Simulation summary

Within Boltzmann equation in the hybrid HSE06, monoclinic NiSiO3 in C2/c, #15 is found to have a coherence fraction κC/κL at 300 K (HSE06, BTE) of 10.33 % and a phonon ⟨Γ/ω⟩ at 300 K (HSE06, BTE) of 1.97 %.
Within Boltzmann equation in the hybrid HSE06, triclinic Ga3Al3O8 in P-1, #2 is found to have a coherence fraction κC/κL at 300 K (HSE06, BTE) of 3.10 %, a ratio of largest to smallest principal lattice thermal conductivity at 300 K from the phonon Boltzmann equation at the HSE06 level of 2.49, a HSE06 Boltzmann-transport lattice thermal conductivity κl along the poorest-conducting direction at 300 K of 8.69 W/(m K), a mode-averaged phonon linewidth normalized by frequency at 300 K with the HSE06 hybrid functional of 1.1 % and a HSE06 lattice thermal conductivity κ_lat at 300 K, averaged over x, y and z of 15.72 W/(m K).